Computed values

DFT-r2SCAN run on Mo8O23Sr8 in I4/mmm, No. 139, element: Mo finished: average Mo 3d5/2 screening shift = -0.33 eV